DFT results

According to DFT-r2SCAN, Pt2Sn3 [P63/mmc] has a density of 11.46 g/cm³, an energy above competing phases of -6 meV/atom, a cohesive energy of 4.71 eV/atom and a states at Fermi level of 0.30 per eV per atom.
At the DFT-r2SCAN level, Fe5GeB2 [I4/mcm] shows a density of 7.55 g/cm³, an energy above competing phases of 37 meV/atom, a cohesive energy of 5.11 eV/atom and a states at Fermi level of 0.47 per eV per atom.
At the DFT-r2SCAN level, Ba4RhSn [C2/c] shows a density of 5.29 g/cm³.
At the r2SCAN+rVV10 level, a-SiO2-Al2O3-La2O3-B2O3 (14.9 mol% Al2O3, 11.7 mol% La2O3 and 3.2 mol% B2O3, balance SiO2) (remark: a learned potential made the glass) shows a density of 3.236 g/cm³, a Young's modulus of 68.724 GPa, a mean coordination of the cations of 4.495, a mean bond length of 1.897 Å and a formation energy of -3.151 eV/atom.
According to DFT-r2SCAN, Zr2Mo2C3 [R-3m] has a density of 7.655 g/cm³, a mean distance to the nearest neighbour of 2.193 Å, a lattice constant a of 3.187 Å, a lattice constant c of 30.37 Å and a mean distance from the Mo site to its 3 nearest neighbours of 2.120 Å.
At the r2SCAN+D3(BJ) level, VReSe3Te [Pm] shows a density of 7.782 g/cm³, a mean distance to the nearest neighbour of 2.512 Å, a lattice constant a of 5.977 Å, a lattice constant b of 3.284 Å, a lattice constant c of 6.542 Å and a β of the conventional cell of 90.26 °.
At the r2SCAN+U level, double perovskite LiLa2RuO6 shows a density of 6.50 g/cm³ and an energy above competing phases of -51 meV/atom.
According to DFT-PBEsol, Cs2NpI6 [Fm-3m] has a density of 5.212 g/cm³, a mean distance to the nearest neighbour of 3.224 Å, a lattice constant a of 11.72 Å and a mean distance from the I site to its first shell of neighbours of 2.961 Å.
At the r2SCAN+rVV10 level, Tl5Bi3O [I4/mcm] shows a density of 10.75 g/cm³, an energy above competing phases of 146 meV/atom, a cohesive energy of 2.60 eV/atom and a states at Fermi level of 0.54 per eV per atom.
According to DFT-r2SCAN, Ga5N4 [Pm] has a density of 5.99 g/cm³, a cohesive energy of 4.19 eV/atom and a states at Fermi level of 0.084 per eV per atom.
At the DFT-r2SCAN level, Bi4O5S [Pbcn] shows a density of 8.41 g/cm³, an energy above competing phases of 20 meV/atom and a cohesive energy of 3.77 eV/atom.
At the r2SCAN+rVV10 level, TlSn2Te3 [P-3m1] shows a density of 7.10 g/cm³, an energy above competing phases of 6 meV/atom, a cohesive energy of 3.10 eV/atom and a states at Fermi level of 0.49 per eV per atom.
According to r2SCAN+rVV10, CdC6O2N10H8 [P21/c] has a density of 1.95 g/cm³, an energy above competing phases of 158 meV/atom and a cohesive energy of 4.65 eV/atom.
According to DFT-r2SCAN, AuGa [P-6m2] has a density of 11.64 g/cm³, a mean distance to the nearest neighbour of 2.681 Å, a lattice constant a of 3.961 Å, a lattice constant c of 2.799 Å and a mean distance from the Ga site to its 8 nearest neighbours of 2.711 Å.
According to DFT-r2SCAN, Ag3IrF8 [C2] has a density of 6.25 g/cm³.
At the DFT-r2SCAN level, Sr2Dy2Cu4Mg2S9 [C2/m] shows a density of 4.81 g/cm³, an energy above competing phases of 61 meV/atom and a states at Fermi level of 0.04 per eV per atom.
According to DFT-r2SCAN, HfFeSi2 [Pbam] has a density of 8.62 g/cm³, an energy above competing phases of 8 meV/atom, a cohesive energy of 5.66 eV/atom and a states at Fermi level of 0.37 per eV per atom.
At the r2SCAN+rVV10 level, Bi2WO7 [P2] shows a density of 8.22 g/cm³, an energy above competing phases of 55 meV/atom and a cohesive energy of 5.01 eV/atom.
According to r2SCAN+rVV10, Sn7Ge24MoTe32 [R3m] has a density of 6.18 g/cm³, an energy above competing phases of 67 meV/atom, a cohesive energy of 3.31 eV/atom and a states at Fermi level of 0.08 per eV per atom.
According to r2SCAN+rVV10, a-HfOxNy (N/(N+O) = 0.5) (remark: a learned potential made the glass) has a density of 10.1 g/cm³.
According to DFT-r2SCAN, eta-Ti4Cu2O has a density of 6.02 g/cm³, an energy above competing phases of -37 meV/atom, a cohesive energy of 5.17 eV/atom and a states at Fermi level of 0.57 per eV per atom.
At the DFT-r2SCAN level, Ba3B2Te6 [R-3c] shows a density of 4.83 g/cm³, an energy above competing phases of 190 meV/atom and a cohesive energy of 3.90 eV/atom.
At the DFT-r2SCAN level, Cu8Si29Se11 [Pmm2] shows a density of 3.73 g/cm³, an energy above competing phases of 59 meV/atom, a cohesive energy of 4.19 eV/atom and a states at Fermi level of 0.14 per eV per atom.
At the DFT-r2SCAN level, FeN4 [C2/m] shows a density of 3.96 g/cm³.